- BaGeWN4 (space group No. 82): PET-MAD, harmonic (on a structure that the potential relaxed and DFT didn't) ratio of the lowest phonon gap's upper edge to its lower (1 if there is no gap) by a learned potential 1.05, zero-point energy by a learned potential 71.4 meV per atom, vibrational entropy at 298 K by a learned potential 163.1 J/(mol K), harmonic heat capacity at 298 K by a learned potential 128.8 J/(mol K)
- BaNi4Sb4 (space group Cmcm), element: Ba: a learned potential, harmonic, on a structure that the potential relaxed and DFT didn't ratio of the lowest phonon gap's upper edge to its lower (1 if there is no gap) by a learned potential 1, zero-point energy by a learned potential 24.2 meV per atom, vibrational entropy at 298 K by a learned potential 368.1 J/(mol K), mean frequency of Ba's vibrations by a learned potential 87 cm⁻¹
- Mn2Ge (space group P-62m): a learned potential, harmonic, on a structure that the potential relaxed and DFT didn't ratio of the lowest phonon gap's upper edge to its lower (1 if there is no gap) by a learned potential 1.05, zero-point energy by a learned potential 35.1 meV per atom, vibrational entropy at 298 K by a learned potential 90.3 J/(mol K)
- Sr4Cu8P15 (space group C2/c), element: Sr: a learned potential, harmonic, on a structure that the potential relaxed and DFT didn't ratio of the lowest phonon gap's upper edge to its lower (1 if there is no gap) by a learned potential 1.03, zero-point energy by a learned potential 40.9 meV per atom, vibrational entropy at 298 K by a learned potential 778 J/(mol K), mean frequency of Sr's vibrations by a learned potential 91 cm⁻¹, root-mean-square displacement of Sr along one axis at 298 K by a learned potential 0.119 Å
- Ti2WGe2 (space group P4/mbm), element: Ge: a learned potential, harmonic, on a structure that the potential relaxed and DFT didn't ratio of the lowest phonon gap's upper edge to its lower (1 if there is no gap) by a learned potential 1, zero-point energy by a learned potential 38.8 meV per atom, vibrational entropy at 298 K by a learned potential 140.5 J/(mol K), mean frequency of Ge's vibrations by a learned potential 219 cm⁻¹, root-mean-square displacement of Ge along one axis at 298 K by a learned potential 0.060 Å
- Mg5TeO6(TeO3)2 (space group No. 143): a learned potential, harmonic, on a structure that the potential relaxed and DFT didn't ratio of the lowest phonon gap's upper edge to its lower (1 if there is no gap) by a learned potential 1.06, zero-point energy by a learned potential 74.4 meV per atom, vibrational entropy at 298 K by a learned potential 338 J/(mol K)
- PbMgGe2O6 (space group No. 148): a learned potential, harmonic, on a structure that the potential relaxed and DFT didn't ratio of the lowest phonon gap's upper edge to its lower (1 if there is no gap) by a learned potential 1.03, zero-point energy by a learned potential 75.1 meV per atom, vibrational entropy at 298 K by a learned potential 174 J/(mol K)